ScAuGe (P6₃mc) was studied in DFT-PBEsol, where its unit cell volume (6 atoms) equals 109.2 Å³.
cubic BaSnO₃ was studied in r2SCAN+D3(BJ), where its unit cell volume equals 70.36 Å³, its number of atoms in the cell equals 5 and its volume per atom equals 14.07 Å³.
Within DFT-r2SCAN, La₂Ir₃Sn₅ (Ibam) is found to have a unit cell volume (Z = 4) of 913.6 Å³.
Within DFT-r2SCAN, RbAlMo2O8 (P-3) is found to have a unit cell volume (12 atoms) of 198.5 Å³.
PtGeTe (P2₁3) was studied in r2SCAN+rVV10, where its unit cell volume (Z = 4) equals 246.6 Å³ and its volume per atom equals 20.55 Å³.
Within PBEsol+D3(BJ), CdZnSe₂ (P4̄m2) is found to have a unit cell volume of 97.11 Å³ and a number of formula units Z of 1.
InAl4As4Sb (R3m) was studied in DFT-r2SCAN, where its unit cell volume (hexagonal axes) equals 756.7 Å³ and its number of formula units Z equals 3.
Within DFT-r2SCAN, NaYZn17 (R3m) is found to have a unit cell volume (hexagonal axes) of 885.8 Å³ and a number of atoms in the cell of 57.
HgGa₂PbBr₄ (C2/m) was studied in DFT-PBEsol, where its unit cell volume equals 464.4 Å³ and its number of formula units Z equals 2.
Within r2SCAN+rVV10, Ni2SnSe3 (P-3m1) is found to have a unit cell volume of 226.7 Å³, a number of atoms in the cell of 12 and a volume per atom of 18.89 Å³.
Within DFT-PBEsol, ScNaTe2 (R3m) is found to have a unit cell volume (hexagonal axes) of 374.0 Å³, a number of formula units Z of 3 and a volume per atom of 31.16 Å³.
ZnO (P3m1) was studied in DFT-HSE06, where its unit cell volume (Z = 8) equals 188.3 Å³.
Within r2SCAN+U, FeTcF₇ (P1̄) is found to have a unit cell volume (9 atoms) of 111.2 Å³.
CaSe (P6₃/mmc) was studied in DFT-r2SCAN, where its unit cell volume equals 105.9 Å³ and its number of atoms in the cell equals 4.
SrTi(AsO₄)₂ (C2/m) was studied in DFT-HSE06, where its unit cell volume (Z = 2) equals 337.7 Å³ and its volume per atom equals 14.07 Å³.
Li2PtH3 (Immm) was studied in DFT-r2SCAN, where its unit cell volume (Z = 2) equals 109.9 Å³.
Within DFT-PBEsol, Sr₂NiZnN (P4/mmm) is found to have a unit cell volume (5 atoms) of 101.9 Å³.
Within DFT-r2SCAN, zincblende TiC is found to have a unit cell volume of 105.4 Å³ and a number of formula units Z of 4.
Within DFT-r2SCAN, Ga₆AlAsSb₆ (Imm2) is found to have a unit cell volume of 782.6 Å³ and a number of formula units Z of 2.
MoNbN₂ (I4₁/amd) was studied in DFT-PBEsol, where its unit cell volume equals 163.1 Å³ and its number of formula units Z equals 4.
Within DFT-HSE06, Cs₂P₃ (Fmmm) is found to have a unit cell volume (40 atoms) of 1465 Å³.
Within r2SCANh+SOC, Tl2ZnSiTe4 (I-42m) is found to have a unit cell volume (16 atoms) of 498.5 Å³.
MnFe6Ga6 (R-3m) was studied in DFT-r2SCAN, where its unit cell volume (hexagonal axes, 78 atoms) equals 1067 Å³ and its volume per atom equals 13.68 Å³.
monoclinic WO₂ was studied in vdW-DF-cx, where its unit cell volume equals 133.1 Å³ and its number of atoms in the cell equals 12.